First-principles data

[DFT-PBE] trigonal PtCu2 (space group #164): volume of the conventional unit cell (Z = 1) = 40.32 Å³
[PET-OMat-S (machine-learned potential)] IrO2 (space group P42/mnm): unit cell volume = 65.82 Å³, number of formula units Z = 2
[vdW-DF3-opt2] trigonal SrLaAu2P2 (space group #164): unit-cell volume = 135.7 Å³, number of atoms in the cell = 6
[MACE-MPA-0 (machine-learned potential)] rhombohedral ScBiSbInO6 (space group #146): volume of the unit cell (hexagonal axes, 30 atoms) = 456.3 Å³
[DFT-r2SCAN] tetragonal Y2MnIr3Ge4 (space group #115): unit cell volume (Z = 1) = 178.7 Å³
[DFT-HSE06] tetragonal Pd4Zn3Al (space group #139): unit-cell volume (16 atoms) = 226.7 Å³
[DFT-PBEsol] tetragonal Sr3RuFe2O9 (space group #123): unit cell volume = 169.9 Å³, number of formula units Z = 1
[DFT (LDA)] tetragonal SrSi2 (space group #129): unit cell volume = 133.9 Å³, number of atoms in the cell = 6
[DFT-r2SCAN] trigonal Ca3Al3SbSi2O14 (space group #150): volume of the conventional unit cell = 273.9 Å³, number of atoms in the cell = 23
[DFT-r2SCAN] rhombohedral Zr5Pd6Sn9 (space group #160): unit cell volume (hexagonal axes, 60 atoms) = 1384 Å³
[PBEsol+U] tetragonal MgZnO2 (space group #123): unit cell volume = 38.28 Å³, number of formula units Z = 1, volume per atom = 9.571 Å³
[SevenNet-0 (machine-learned potential)] MoAu5 (space group Cmmm) (remark: not the ground state): conventional cell volume = 208.5 Å³, number of atoms in the cell = 12, volume per atom = 17.37 Å³